Computed values

At the DFT-r2SCAN level, Ag3In2(PO4)3 (C2/c) (at 300 K) shows a κL ∥ a (within one 100 nm grain) of 0.89 W/mK, a lattice thermal conductivity along the b axis within a single 100 nm grain of 0.72 W/mK and an intragrain lattice thermal conductivity along c for a grain size of 100 nm of 0.83 W/mK.
According to r²SCAN+rVV10, triclinic GeTeSe (P1) (300 K) has a κL ∥ a (within one 100 nm grain) of 4.0 W/mK, a lattice thermal conductivity along the b axis within a single 100 nm grain of 1.2 W/mK and an intragrain lattice thermal conductivity along c for a grain size of 100 nm of 0.57 W/mK.
According to r²SCAN+rVV10, orthorhombic Sr3TaAs3O (Pnma) (600 K) has a κL ∥ a (within one 100 nm grain) of 1.6 W/mK, a lattice thermal conductivity along the b axis within a single 100 nm grain of 1.6 W/mK and an intragrain lattice thermal conductivity along c for a grain size of 100 nm of 0.82 W/mK.
According to DFT-r2SCAN, orthorhombic K2SmMoO4(PO4) (Ibca) (300 K) has a κL ∥ a (within one 100 nm grain) of 0.67 W/mK, a lattice thermal conductivity along the b axis within a single 100 nm grain of 0.65 W/mK and an intragrain lattice thermal conductivity along c for a grain size of 100 nm of 0.66 W/mK.
At the r²SCAN+rVV10 level, CuS2F (C2221) (at 300 K) (remark: metallic, and in good metals electrons carry most of the heat; the lattice part leaves out scattering by electrons, so may be too high) shows a κL ∥ a (within one 100 nm grain) of 1.8 W/mK, a lattice thermal conductivity along the b axis within a single 100 nm grain of 0.60 W/mK and an intragrain lattice thermal conductivity along c for a grain size of 100 nm of 1.4 W/mK.
According to DFT-r2SCAN, MgSn2O5 (Cmcm) (at 300 K) has a κL ∥ a (within one 100 nm grain) of 6.1 W/mK, a lattice thermal conductivity along the b axis within a single 100 nm grain of 5.0 W/mK and an intragrain lattice thermal conductivity along c for a grain size of 100 nm of 5.5 W/mK.
According to DFT-r2SCAN, trigonal Ba5Pt2O9 (P321) (600 K) has a κL ∥ a (within one 100 nm grain) of 0.86 W/mK, a lattice thermal conductivity along the b axis within a single 100 nm grain of 0.86 W/mK and an intragrain lattice thermal conductivity along c for a grain size of 100 nm of 1.3 W/mK.
At the DFT-r2SCAN level, trigonal InGaTeO6 (P-31c) (600 K) shows a κL ∥ a (within one 100 nm grain) of 4.8 W/mK, a lattice thermal conductivity along the b axis within a single 100 nm grain of 4.8 W/mK and an intragrain lattice thermal conductivity along c for a grain size of 100 nm of 4.4 W/mK.
According to DFT-r2SCAN, hexagonal Y3MgAlS7 (P6_3) (300 K) has a κL ∥ a (within one 100 nm grain) of 1.2 W/mK, a lattice thermal conductivity along the b axis within a single 100 nm grain of 1.2 W/mK and an intragrain lattice thermal conductivity along c for a grain size of 100 nm of 2.0 W/mK.
According to r²SCAN+rVV10, rhombohedral CdS (R3m) (300 K) has a κL ∥ a (within one 100 nm grain) of 5.0 W/mK, a lattice thermal conductivity along the b axis within a single 100 nm grain of 5.0 W/mK and an intragrain lattice thermal conductivity along c for a grain size of 100 nm of 4.7 W/mK.
At the DFT-r2SCAN level, orthorhombic Zn2PdO4 (Imma) (600 K) shows a κL ∥ a (within one 100 nm grain) of 4.0 W/mK, a lattice thermal conductivity along the b axis within a single 100 nm grain of 6.2 W/mK and an intragrain lattice thermal conductivity along c for a grain size of 100 nm of 3.7 W/mK.
At the r²SCAN+U level, orthorhombic MnSnSb2O8 (Cmmm) (300 K) shows a κL ∥ a (within one 100 nm grain) of 14 W/mK, a lattice thermal conductivity along the b axis within a single 100 nm grain of 9.5 W/mK and an intragrain lattice thermal conductivity along c for a grain size of 100 nm of 17 W/mK.
At the DFT-r2SCAN level, hexagonal Yb4OCl6 (P6_3mc) (300 K) shows a κL ∥ a (within one 100 nm grain) of 0.50 W/mK, a lattice thermal conductivity along the b axis within a single 100 nm grain of 0.50 W/mK and an intragrain lattice thermal conductivity along c for a grain size of 100 nm of 0.48 W/mK.
At the r²SCAN+U level, monoclinic SrW2O6 (C2/m) (300 K) shows a κL ∥ a (within one 100 nm grain) of 3.8 W/mK, a lattice thermal conductivity along the b axis within a single 100 nm grain of 4.4 W/mK and an intragrain lattice thermal conductivity along c for a grain size of 100 nm of 2.2 W/mK.
At the DFT-r2SCAN level, FeAl3 (P42/mnm) (at 600 K) shows a κL ∥ a (within one 100 nm grain) of 3.6 W/mK, a lattice thermal conductivity along the b axis within a single 100 nm grain of 3.6 W/mK and an intragrain lattice thermal conductivity along c for a grain size of 100 nm of 2.9 W/mK.
According to DFT-r2SCAN, ZnAlPS (R3m) (at 600 K) has a κL ∥ a (within one 100 nm grain) of 6.2 W/mK, a lattice thermal conductivity along the b axis within a single 100 nm grain of 6.2 W/mK and an intragrain lattice thermal conductivity along c for a grain size of 100 nm of 3.8 W/mK.